- Gd5Te7 (space group C2/m): r²SCAN depth of absorption at 30.4 nm by TDDFT 29.3 nm, depth of absorption at 58.4 nm by TDDFT 58.6 nm, reflectance at 30.4 nm by TDDFT 0.33 %, reflectance at 58.4 nm by TDDFT 0.94 %
- Na2O6Si2Zn (space group C2/c): r²SCAN depth of absorption at 30.4 nm by TDDFT 23.1 nm, depth of absorption at 58.4 nm by TDDFT 11.2 nm, reflectance at 30.4 nm by TDDFT 0.45 %, reflectance at 58.4 nm by TDDFT 5.4 %
- orthorhombic monostrontium ruthenate: r²SCAN depth of absorption at 30.4 nm by TDDFT 13.1 nm, depth of absorption at 58.4 nm by TDDFT 8.3 nm, reflectance at 30.4 nm by TDDFT 2.51 %, reflectance at 58.4 nm by TDDFT 6.8 %